When KNO3 (#160) is calculated with DFT (r2SCAN), the calculated energy band gap is 3.52 eV.
When YSeF (Pnma) is calculated with hybrid DFT (HSE06), the calculated energy band gap is 3.36 eV.
We ran hybrid DFT (HSE06) on Sn2VBr6 (tin vanadium bromide) (#14) and found that its calculated energy band gap is 2.56 eV.
When BeTe (P42/mnm) is calculated with CAM-B3LYP, the calculated energy band gap is 5.40 eV. Measurements on BeTe (F-43m) find a band gap of 2.8 eV.
We ran r2SCAN+U on ZnFeSnO4 (Imma) and found that its calculated energy band gap is 0.46 eV.
When Zr3InN (zirconium indium nitride) (#221) is calculated with DFT (LDA), the calculated energy band gap is 0.00 eV.
We ran hybrid DFT (HSE06) on the Rh-Pt-Ni compound Rh4PtNi (#6) and found that its calculated energy band gap is 0.00 eV.
When Zn8SeTe7 (Fmm2) is calculated with DFT (r2SCAN), the calculated energy band gap is 1.71 eV.